NbSi5C6 in P-4m2; r2SCAN; density 3.847 g/cm³; mean distance to the nearest neighbour 1.910 Å; lattice constant a 3.116 Å; lattice constant c 13.57 Å; mean distance from the Nb site to its 4 nearest neighbours 2.079 Å
Hf2GaN in P6_3/mmc; r2SCAN; density 11.90 g/cm³; energy above competing phases 46 meV/atom; cohesive energy 6.30 eV/atom; states at Fermi level 0.29 per eV per atom
amorphous In13Se87 (at.%); r2SCAN+rVV10 (remark: a learned potential made the glass); density 4.67 g/cm³
CaCoRu2B2 in Cmmm; r2SCAN; density 7.08 g/cm³; energy above competing phases 59 meV/atom; cohesive energy 5.58 eV/atom; states at Fermi level 0.44 per eV per atom
Sn2NbVO8F2 in Cm; HSE06; density 4.023 g/cm³; mean distance to the nearest neighbour 1.836 Å; lattice constant a 9.000 Å; lattice constant b 6.852 Å; lattice constant c 8.542 Å; β of the conventional cell 120.9 °
B1 AgCl; r2SCAN+rVV10; density 5.72 g/cm³; cohesive energy 2.91 eV/atom; vs measured: density = 5.56 g/cm³ (face centered cubic), cohesive energy = 533.3 kJ/mol, or 2.7636 eV per atom (enthalpy of atomisation at 298 K)
Nb7Ru6B8 in P6/m; r2SCAN; density 9.08 g/cm³; energy above competing phases -24 meV/atom; cohesive energy 6.97 eV/atom; states at Fermi level 0.39 per eV per atom
GdScN2 in R-3m; r2SCAN; density 7.16 g/cm³; energy above competing phases 81 meV/atom; cohesive energy 6.30 eV/atom